r2SCAN meta-GGA gives NaScSiS4 in P21/m a quadrupole coupling size (Sc) of 17.8 MHz, a highest NQR line (Sc) of 3.54 MHz, a field gradient Vzz (Si) of 1.27 ×10²¹ V/m² and a field gradient's asymmetry (Si) of 0.74.

r2SCAN meta-GGA predicts that Zn3CaCs4F12 in R-3m has a bulk modulus of 51 GPa.

r2SCAN meta-GGA predicts that SnAl3Ga2Sr5 in P-6m2 has an interband ε2 (0.5 eV) of 21, an interband ε2 (0.75 eV) of 13, an interband ε2 (1 eV) of 18, an interband ε2 (1.25 eV) of 27, an interband ε2 (1.5 eV) of 28 and an interband ε2 (2 eV) of 21.

PBEsol+DMFT gives Mo6N in P-31m a largest lasting moment of a d shell in the paramagnet of 0.093 μB, a largest instantaneous moment of a d shell of 1.781 μB and a mass enhancement of the quasiparticles of 1.136.